Computed values

When hcp Cu (P63/mmc) is calculated with MEAM (force field), the volume of the conventional unit cell is 23.61 Å³ and the number of atoms in the cell is 2.
When HgIn2PbCl4 (C2/m, #12) is calculated with PBEsol, the volume of the conventional unit cell (16 atoms) is 448.8 Å³.
When InAu2PbSn2 (R3m, #160) is calculated with MACE-MPA-0 (machine-learned potential), the volume of the conventional unit cell (hexagonal axes, Z = 3) is 479.4 Å³.
We ran PBEsol on Ni3Sn2Sb2 (C2/m) and found that its volume of the conventional unit cell is 248.7 Å³ and its number of formula units Z is 2.
When MgO4 (P2/m, #10) is calculated with rVV10, the volume of the conventional unit cell is 60.27 Å³ and the number of formula units Z is 1.
We ran LDA on KScTe2 (P6_3/mmc, #194) and found that its volume of the conventional unit cell (8 atoms) is 241.3 Å³.
We ran r2SCAN on Zr5As2Te4 (C2/m, #12) and found that its volume of the conventional unit cell is 552.6 Å³ and its number of atoms in the cell is 22.
We ran PBE on CaPbRu2O6 (I-42m, #121) (remark: doubtful) and found that its volume of the conventional unit cell is 241.8 Å³, its number of atoms in the cell is 20 and its volume per atom is 12.09 Å³.
We ran PBEsol on SnGeSeTe (R3m, #160) and found that its volume of the conventional unit cell (hexagonal axes) is 314.7 Å³ and its number of formula units Z is 3.
We ran r2SCAN on Zr2CuGe2 (C2/m, #12) and found that its volume of the conventional unit cell (20 atoms) is 344.4 Å³ and its volume per atom is 17.22 Å³.
When Hf2Ge (I4/mcm) is calculated with PET-MAD-S 1.6 (machine-learned potential), the volume of the conventional unit cell is 229.3 Å³ and the number of formula units Z is 4.
We ran PBE on ZnTiO3 (C2/m) and found that its volume of the conventional unit cell is 233.6 Å³ and its number of formula units Z is 4.
We ran r2SCAN on Ba2YAg5S6 (C2/m, #12) and found that its volume of the conventional unit cell (Z = 2) is 652.1 Å³.
We ran r2SCAN on LaCu4Fe3O12 (Im-3, #204) and found that its volume of the conventional unit cell is 398.4 Å³ and its number of atoms in the cell is 40.
We ran r2SCAN+rVV10 on GdO(NO2) (Aem2, #39) and found that its volume of the conventional unit cell (Z = 4) is 259.2 Å³.
When Fe2GeS4 (I-4) is calculated with r2SCAN, the volume of the conventional unit cell is 288.5 Å³ and the number of atoms in the cell is 14.
We ran PET-OMat-S (machine-learned potential) on Hg2InBi5 (Cm, #8) (remark: doubtful: it relaxed to a cell whose proportions differ from the given one's by over 8%) and found that its volume of the conventional unit cell is 508.2 Å³ and its number of atoms in the cell is 16.
We ran r2SCAN on Pt2ZrIn (P6_3/mmc, #194) and found that its volume of the conventional unit cell is 149.8 Å³ and its number of formula units Z is 2.
We ran r2SCAN on Pt (Fm-3m) and found that its volume of the conventional unit cell (4 atoms) is 61.15 Å³.
We ran PBEsol on W2TaAl (P4_2/mmc, #131) and found that its volume of the conventional unit cell (8 atoms) is 125.9 Å³.
When K2Ba2AsP (P-4m2) is calculated with r2SCAN, the volume of the conventional unit cell is 230.2 Å³ and the number of formula units Z is 1.
We ran r2SCAN on CuAl5S8 (P-42m, #111) and found that its volume of the conventional unit cell is 286.2 Å³, its number of formula units Z is 1 and its volume per atom is 20.44 Å³.
When Pd4Ag (R-3m) is calculated with PET-OMAD-S (machine-learned potential), the volume of the conventional unit cell (hexagonal axes, 15 atoms) is 223.4 Å³ and the volume per atom is 14.89 Å³.
When BaAgSb (P6_3/mmc, #194) is calculated with PET-MAD-S 1.6 (machine-learned potential), the volume of the conventional unit cell (Z = 2) is 190.4 Å³ and the volume per atom is 31.73 Å³.
We ran PBE on ordered KTa0.5Nb0.5O3 (P4mm, #99) and found that its volume of the conventional unit cell (10 atoms) is 132.3 Å³ and its volume per atom is 13.23 Å³.
We ran r2SCAN on Re3Ir11Al16 (Cmmm, #65) and found that its volume of the conventional unit cell is 814.2 Å³ and its number of formula units Z is 2.
When Au2CdSnS4 (I-42m) is calculated with PBEsol+D3, the volume of the conventional unit cell is 370.7 Å³ and the number of formula units Z is 2.
When scandium (Sc) (Fm-3m, #225) is calculated with PBEsol, the volume of the conventional unit cell (4 atoms) is 94.11 Å³ and the volume per atom is 23.53 Å³.
We ran SevenNet-0+D3(BJ) (machine-learned potential) on MgSnO2 (P4mm, #99) and found that its volume of the conventional unit cell is 64.25 Å³ and its number of formula units Z is 1.
When TiV2C (Cmcm) is calculated with SevenNet-0 (machine-learned potential), the volume of the conventional unit cell (Z = 4) is 184.8 Å³.
We ran LDA on full-Heusler FeCo2Si and found that its volume of the conventional unit cell is 165.0 Å³, its number of formula units Z is 4 and its volume per atom is 10.31 Å³.
When WTeReSe9 (P3m1, #156) is calculated with PET-OMAD-S (machine-learned potential), the volume of the conventional unit cell is 307.2 Å³ and the number of formula units Z is 1.